When cubic PbO (space group P-43m) is calculated with r²SCAN, the conventional cell volume (8 atoms) is 174.7 Å³.
When monoclinic Hf2CN (space group C2/m) is calculated with PBEsol, the conventional cell volume is 188.5 Å³ and the number of atoms in the cell is 16.
We ran r2SCAN+rVV10 on orthorhombic HfS3 (space group Cmcm) and found that its conventional cell volume (Z = 4) is 333.6 Å³.
We ran PBE on rhombohedral NbW (space group R-3m) and found that its conventional cell volume (hexagonal axes) is 105.1 Å³, its number of atoms in the cell is 6 and its volume per atom is 17.52 Å³.
We ran PBEsol on trigonal CdHgTe2 (space group P3m1) and found that its conventional cell volume is 138.4 Å³ and its number of formula units Z is 1.
We ran r²SCAN on Ba2Zn4AlGaSn2 (space group Amm2) and found that its conventional cell volume (20 atoms) is 479.0 Å³ and its volume per atom is 23.95 Å³.
We ran WC on Y3Ga2Ge2 (space group C2/m) and found that its conventional cell volume (14 atoms) is 302.8 Å³.
When monoclinic ordered CsK0.5Rb0.5Te0.5Se2.5 (space group Cm) is calculated with optPBE-vdW, the conventional cell volume is 739.8 Å³ and the number of atoms in the cell is 20.